Simulation summary

Within r2SCAN+D3(BJ)-ATM, GeH₃Cl (Cmc2₁, #36) is found to have a unit-cell volume of 320.3 Å³ and a number of atoms in the cell of 20.